Simulation summary

Formula  Space group  Theory  Result
AsN2U2  P-3m1, No. 164  r2SCAN  conventional cell volume (5 atoms) 86.90 Å³
O4WZn  C2/c, No. 15  rVV10  conventional cell volume 297.5 Å³; number of atoms in the cell 24
AgAl4Au3La2  P-4m2, No. 115  SevenNet-0 (machine-learned potential)  conventional cell volume 211.1 Å³; number of formula units Z 1
Al2BaO9Sr2Ti  P-3m1, No. 164  MACE-MPA-0 (machine-learned potential)  conventional cell volume (Z = 1) 179.4 Å³
FeSc5  P-1, No. 2  r2SCAN  conventional cell volume (6 atoms) 129.7 Å³
CK2Pb2S  P3m1, No. 156  LDA  conventional cell volume (6 atoms) 150.3 Å³; volume per atom 25.05 Å³
ORb2  I41/amd, No. 141  AM05  conventional cell volume 342.0 Å³; number of formula units Z 4
C6GeSn  P-42m, No. 111  PET-OMat-S (machine-learned potential)  conventional cell volume 76.75 Å³; number of atoms in the cell 8
NaScZn4N4  P2/m  PBEsol  conventional cell volume (Z = 1) 112.3 Å³
CoFe4GaO8  R3m  r2SCAN+U  conventional cell volume (hexagonal axes, Z = 3) 452.8 Å³
LaSe2  Immm, No. 71  r2SCAN  conventional cell volume 357.8 Å³; number of formula units Z 4; volume per atom 29.82 Å³
Sc2Se4Sn  C2/m, No. 12  LDA  conventional cell volume 349.3 Å³; number of formula units Z 2
MoO(PO4)  P4/n  r2SCAN  conventional cell volume 164.5 Å³; number of atoms in the cell 14; volume per atom 11.75 Å³
YCo2P2  P4/nmm  SevenNet-0 (machine-learned potential)  conventional cell volume 139.6 Å³; number of formula units Z 2
Al3CuN5P  P21, No. 4  r2SCAN  conventional cell volume 203.2 Å³; number of formula units Z 2; volume per atom 10.16 Å³
WRu3C4  R3m  SevenNet-l3i5 (machine-learned potential)  conventional cell volume (hexagonal axes) 288.7 Å³; number of atoms in the cell 24
Pt5Hg3  P4/mmm  r2SCAN  conventional cell volume (8 atoms) 135.8 Å³; volume per atom 16.98 Å³
IrLaP2Ru  I-4m2, No. 119  MACE-MPA-0 (machine-learned potential)  conventional cell volume 179.7 Å³; number of formula units Z 2
CsLuO2  I-42d, No. 122  r2SCAN  conventional cell volume (Z = 4) 361.1 Å³
BaCaHgP2  Cmc21  SG4  conventional cell volume 507.3 Å³; number of atoms in the cell 20; volume per atom 25.37 Å³
TiW3  C2/m, No. 12  EAM (force field)  conventional cell volume 260.2 Å³; number of atoms in the cell 16
greenockite (CdS)  -  r2SCAN  conventional cell volume (4 atoms) 101.9 Å³
HMnO5Rh2  P-6m2, No. 187  r2SCAN+rVV10  conventional cell volume (Z = 1) 88.29 Å³
CuV3  Cmmm, No. 65  AM05  conventional cell volume 100.1 Å³; number of formula units Z 2